Simulation summary

Task: estimate the r2SCAN+rVV10 result for Na4HgP2 (R-3m, No. 166).
Answer: cell volume (hexagonal axes) 539.7 Å³ and number of formula units Z 3